{"compound": "Y5Ge3C", "space_group": "P63/mcm, No. 193", "method": "r²SCAN", "density [g/cm³]": 5.52, "energy above competing phases [meV/atom]": 34, "cohesive energy [eV/atom]": 5.29, "states at Fermi level [per eV per atom]": 0.70}
{"compound": "Pb31TeSe32", "space_group": "C2/m, No. 12", "method": "HSEsol", "density [g/cm³]": 8.26, "energy above competing phases [meV/atom]": 18}
{"compound": "a-Ge0.15As0.35Se0.5", "method": "r²SCAN+rVV10", "remark": "a learned potential made the glass", "density [g/cm³]": 4.42}
{"compound": "La7As8", "space_group": "P-1, No. 2", "method": "r²SCAN+rVV10", "density [g/cm³]": 6.02, "cohesive energy [eV/atom]": 5.29, "states at Fermi level [per eV per atom]": 0.058}
{"compound": "HfSi2O6", "space_group": "C2/c, No. 15", "method": "r²SCAN", "density [g/cm³]": 4.66, "energy above competing phases [meV/atom]": 78, "cohesive energy [eV/atom]": 6.87}
{"compound": "ordered Zr0.5Ti0.5Fe", "space_group": "P4/mmm, No. 123", "method": "r²SCAN", "density [g/cm³]": 6.86}
{"compound": "a-Ta0.54Si0.3Al0.08La0.08O2.19", "method": "r²SCAN+rVV10", "remark": "a learned potential made the glass", "density [g/cm³]": 5.50}
{"compound": "Ba3FeTiN4", "space_group": "Pnna, No. 52", "method": "r²SCAN", "density [g/cm³]": 5.73, "energy above competing phases [meV/atom]": 105, "cohesive energy [eV/atom]": 4.80}
{"compound": "InIrO", "space_group": "P-3", "method": "r²SCAN", "density [g/cm³]": 12.19, "energy above competing phases [meV/atom]": 108, "cohesive energy [eV/atom]": 5.09, "states at Fermi level [per eV per atom]": 0.35}
{"compound": "BaMg3GeN4", "space_group": "Cm, No. 8", "method": "r²SCAN", "density [g/cm³]": 4.58, "energy above competing phases [meV/atom]": 17, "cohesive energy [eV/atom]": 4.16}
{"compound": "Mo3BN6", "space_group": "Cmc21", "system": "no spin", "method": "r²SCAN", "density [g/cm³]": 6.10, "cohesive energy [eV/atom]": 5.37, "states at Fermi level [per eV per atom]": 0.50}
{"compound": "a-La0.51Ta0.49O1.99", "method": "r²SCAN+rVV10", "remark": "a learned potential made the glass", "density [g/cm³]": 7.20}
{"compound": "B3 ZnO", "system": "-1.6% isotropic strain within the (110) plane", "method": "r²SCAN", "density [g/cm³]": 5.779, "mean distance to the nearest neighbour [Å]": 1.966, "shortest distance from Zn to its first shell of neighbours [Å]": 1.966, "longest distance from Zn to its first shell of neighbours [Å]": 1.967, "strain normal to the (110) plane [%]": 1.620, "lab value": "unstrained ZnO (hexagonal, P63mc): density 5.66 g/cm³"}
{"compound": "Cr2GaB", "space_group": "P63/mmc, No. 194", "method": "r²SCAN", "density [g/cm³]": 6.66, "energy above competing phases [meV/atom]": 289, "cohesive energy [eV/atom]": 3.99, "states at Fermi level [per eV per atom]": 0.64}
{"compound": "Sr2TiTaO6", "space_group": "Fm-3m, No. 225", "method": "r²SCAN+rVV10", "density [g/cm³]": 6.67, "energy above competing phases [meV/atom]": 0, "cohesive energy [eV/atom]": 6.83, "states at Fermi level [per eV per atom]": 0.22}
{"compound": "Ti4GaC3 MAX phase", "method": "r²SCAN", "density [g/cm³]": 5.18, "energy above competing phases [meV/atom]": -3, "cohesive energy [eV/atom]": 6.49, "states at Fermi level [per eV per atom]": 0.22}